Simulation summary

Q: What does DFT (r2SCAN) give for NbVMo3 (space group Cmcm)?
A: The E_above_hull is 33 meV per atom, the cohesive energy is 5.70 eV per atom, the total DOS at the Fermi energy is 0.57 per eV per atom, the bare Sommerfeld coefficient is 6.65 mJ/(mol K²) and the volumetric mass density is 9.24 g cm⁻³.

Task: estimate the DFT (r2SCAN) result for tetragonal Au₄BiCa₂Ga₃ (space group P-4m2).
Answer: E_above_hull 73 meV per atom, cohesive energy 3.39 eV per atom, total DOS at the Fermi energy 0.43 per eV per atom, bare Sommerfeld coefficient 10.1 mJ/(mol K²), volumetric mass density 9.69 g cm⁻³ and formation enthalpy with spin-orbit coupling -0.522 eV per atom